| formula | space group | system | theory | remark | result |
|---|---|---|---|---|---|
| cubic Co2BeGe | Fm-3m, cubic | - | r2SCAN | - | nearest neighbours (Co–Be) 2.36 Å; nearest neighbours (Co–Ge) 2.36 Å |
| cubic TiMnRhSn | F-43m, cubic | neutral antisite Rh on the Mn sublattice, 32-atom supercell | PBEsol | - | mean outward shift of the defect site's first shell of neighbours 0.039 Å; largest shift of a host atom 0.043 Å |
| hexagonal LaAgO2 | P63/mmc, hexagonal | - | r2SCAN | - | highest phonon frequency 621 cm-1; mean phonon frequency 243 cm-1; Debye temperature of the mean phonon frequency 467 K; widest phonon gap 44 cm-1; zero point energy 45.2 meV/atom; isochoric specific heat at 298 K 0.309 J/(g K) |
| (110) tetragonal Ti4Ru5Ge surface | P4/mmm, tetragonal | d_slab = 8.6 Å | HISS | doubtful: it includes the strain energy of another functional's geometry | surface energy 2.80 J/m2 |
| Li4CrVTe2O12 | P1 | - | r²SCAN shifted to the HSE06 gap | - | computed onset above band gap 0.18 eV; onset of direct absorption at 10 per μm 2.34 eV; direct absorption at 589 nm 1.2 per μm; efficiency of an ideal solar cell 0.5 μm thick by direct absorption 18.1 % |
| monoclinic C11H14O4 | P21, monoclinic | - | r²SCAN+rVV10 | - | mean Bader charge (C) 0.20 e; mean Bader charge (H) 0.18 e; mean Bader charge (O) -1.18 e |
| defect chalcopyrite mercury indium selenide | - | - | r²SCAN with spin–orbit coupling | The undoped crystal's own electrons and holes change the coefficient by 10 μV/K or more up to 10¹⁸ per cm³ at 900 K, and the second set's often at heavier doping and lower temperature too. Those values hang on the gap, and on giving electrons and holes the same relaxation time. r2SCAN usually makes a gap too narrow. HSE06 gives these bands a gap of 1.33 eV | undoped carriers of each sign (600 K) 1.8e+15 per cm³; undoped carriers of each sign (900 K) 8.2e+16 per cm³ |
| monoclinic C14H12ClCuN2O4 | C2/c, monoclinic | - | r²SCAN+rVV10 | - | mean Bader basin volume (N) 12.5 Å³; mean Bader basin volume (H) 5.9 Å³; mean Bader basin volume (Cu) 15.4 Å³; mean Bader basin volume (C) 8.9 Å³; mean Bader basin volume (O) 16.0 Å³; mean Bader basin volume (Cl) 31.6 Å³ |
| tetragonal BaZnSi3 | I-4m2, tetragonal | in the BaZnAl3 lattice | PBEsol | - | resistivity times mean free path, ρλ (along c) 22.82 10⁻¹⁶ Ω m² |
| epsilon-bismuth(III) oxide | Pccn, orthorhombic | missing O atom, Wyckoff 4c, x = 0.25, y = 0.25, z = 0.49, in the chemical potential limit that most favors the defect | r²SCAN with HSE06 band edges | further charges may be stable | formation energy with Fermi level in mid gap -0.19 eV |
| Si0.64Sr0.29Ti0.07O1.04N0.45 glass | - | - | r2SCAN | a learned potential made the glass | computed gap with tail states 2.383 eV |
| hexagonal TaNbN2 | P-62m, hexagonal | neutral missing Ta atom (site 2 of 2), vs. pure elements, 36 atoms/cell | PET-OMat-S (machine-learned potential) | - | formation energy 2.66 eV |